## amorphous Co84Ta16
r2SCAN meta-GGA results
remark: a learned potential made the glass; some cells are partly ordered
vibrational entropy at 300 K: 3.79 k_B per atom
zero-point energy: 34.3 meV/atom

## amorphous SiO2-La2O3-HfO2 (20 mol% HfO2 and 17.6 mol% La2O3, balance SiO2)
r²SCAN+rVV10 results
remark: a learned potential made the glass
vibrational entropy at 300 K: 2.24 k_B per atom
zero-point energy: 83.4 meV/atom

## amorphous SiO2-Al2O3-Li2O (20.8 mol% Al2O3 and 5 mol% Li2O, balance SiO2)
r²SCAN+rVV10 results
remark: a learned potential made the glass; the cells have voids
vibrational entropy at 300 K: 1.71 k_B per atom
zero-point energy: 98.6 meV/atom

## amorphous Ni84P16
r2SCAN meta-GGA results
remark: a learned potential made the glass
vibrational entropy at 300 K: 3.54 k_B per atom
zero-point energy: 38.9 meV/atom